{"compound": "CrPd4Cu", "space_group": "P4/mmm, #123", "method": "r2SCAN", "mean Bader charge (Cr) [e]": 0.88, "mean Bader charge (Pd) [e]": -0.29, "mean Bader charge (Cu) [e]": 0.26}
{"compound": "C14H11Cl2N", "space_group": "P21", "method": "HSE06", "theoretical least direct gap [eV]": 3.06, "theoretical band gap with spin-orbit coupling [eV]": 3.06}
{"compound": "KTi5Se8", "space_group": "C2/m", "method": "HSE06", "theoretical band gap [eV]": 0.7}
{"compound": "Sr2InTaO6", "space_group": "C2/m, #12", "system": "interstitial H (H_i), in the growth that favours it most", "method": "r²SCAN with HSE06 band edges", "remark": "further charges may be stable", "formation energy with Fermi level in mid gap [eV]": 1.01}
{"compound": "Y2ScVO6", "space_group": "R3, #146", "method": "r²SCAN+U and HSE06", "static dielectric constant": 19}
{"compound": "Sc2S", "space_group": "P6_3mc, #186", "system": "Cl replacing S (Cl_S), 1 in 8", "method": "GAM", "remark": "doubtful: the average over energy may be far from the value at the Fermi level itself, and can even change the other way", "density of states within about 0.4 eV of the Fermi level [states/eV per atom]": 0.986}
{"compound": "Cd3Si on amorphous HfO2", "method": "r2SCAN", "remark": "a learned potential made the glass; this method failed a lab check: effective work function on HfO₂", "effective work function [eV]": 3.867}
{"compound": "Ba2ReO5(OH)", "space_group": "Cm, #8", "method": "r2SCAN", "electron density of states mass [m_e]": 1.7, "effective density of conduction states at 300 K [per cm³]": 5.7e+19, "distance to the next conduction band [eV]": 0.39, "hole mass [m_e]": 4.9, "hole density of states mass [m_e]": 5.2, "effective density of valence states at 300 K [per cm³]": 2.9e+20}
{"compound": "ordered Hf0.5Zr0.5SnO4", "space_group": "Pm, #6", "method": "r2SCAN", "volume [Å³/atom]": 12}
{"compound": "K2NaInSb2", "space_group": "Cmce", "method": "r²SCAN+rVV10 with the gap of HSE06, with independent particles", "highest principal long-wave refractive index": 3.02, "energy of the single oscillator that stands for its dispersion [eV]": 3.1}
{"compound": "gallium(III) arsenide (GaAs)", "system": "interstitial Mn (Mn_i), in the growth that favours it most", "method": "r²SCAN with HSE06 band edges", "remark": "further charges may be stable", "formation energy with Fermi level in mid gap [eV]": 1.92}
{"compound": "In(110) on RuB2(001), coincidence cell 2", "method": "r²SCAN+rVV10", "work of separation [J/m²]": 2.55, "shortest distance across [Å]": 2.38, "contact potential [eV]": 0.520}
{"compound": "calcium azide (Ca(N3)2)", "space_group": "Fddd, #70", "system": "at 300 K", "method": "r2SCAN", "median free path (heat carriers) [nm]": 6.0, "median speed (heat carriers) [km/s]": 2.9}
{"compound": "ScMn2Si2", "space_group": "I4/mmm, #139", "system": "on the lattice of ErMn2Si2", "method": "MVS", "magnetic moment [μB/atom]": 1.1}
{"compound": "La(CN2)Br", "space_group": "P2_1/m, #11", "method": "r2SCAN", "lattice thermal conductivity in its best direction at 300 K by the Boltzmann equation in r2SCAN [W/(m K)]": 4.34}
{"compound": "Mn2B3", "space_group": "Cmcm, #63", "system": "spins ferromagnetic", "method": "PBEsol", "lowest optical phonon at the zone centre (negative if imaginary) [cm⁻¹]": 144.0}